With r2SCAN shifted to the HSE06 gap, we obtain for triclinic As4Bi6O20Zn [#1] a direct absorption edge (α = 1 μm⁻¹) of 4.76 eV, a calculated absorption edge offset above Eg of 0.09 eV, a direct absorption edge (α = 10 μm⁻¹) of 5.13 eV, a direct contribution to the absorption coefficient at 589 nm of 0.00 per μm and a photovoltaic efficiency limit of a 0.5 μm film from direct optical transitions of 0.0 %.
With r2SCAN shifted to the HSE06 gap, we obtain for monoclinic CaO6P2 [#15] a direct absorption edge (α = 1 μm⁻¹) of 8.20 eV, a calculated absorption edge offset above Eg of 0.61 eV, a direct absorption edge (α = 10 μm⁻¹) of 9.25 eV, a direct contribution to the absorption coefficient at 589 nm of 0.00 per μm and a photovoltaic efficiency limit of a 0.5 μm film from direct optical transitions of 0.0 %.
Calculations on rhombohedral Cl8Cs3K3Mn [#166] with r2SCAN+U+rVV10 shifted to the HSE06 gap yield a direct absorption edge (α = 1 μm⁻¹) of 5.80 eV, a calculated absorption edge offset above Eg of 0.95 eV, a direct absorption edge (α = 10 μm⁻¹) of 6.79 eV, a direct contribution to the absorption coefficient at 589 nm of 0.00 per μm and a photovoltaic efficiency limit of a 0.5 μm film from direct optical transitions of 0.0 %.
Calculations on orthorhombic B2O6PbZn2 [#56] with r2SCAN shifted to the HSE06 gap yield a direct absorption edge (α = 1 μm⁻¹) of 5.64 eV, a calculated absorption edge offset above Eg of 0.57 eV, a direct absorption edge (α = 10 μm⁻¹) of 5.89 eV, a direct contribution to the absorption coefficient at 589 nm of 0.00 per μm and a photovoltaic efficiency limit of a 0.5 μm film from direct optical transitions of 0.0 %.